K4Cu3F8 (I4/mmm) | r2SCAN meta-GGA (remark: the magnetic order is undecided) | highest magnetic moment on any atom 0.58 μ_B | spontaneous magnetization 0.05 T | magnetic energy difference ΔE = E_other − E_FM (lowest-energy other order) 0.0 meV per magnetic atom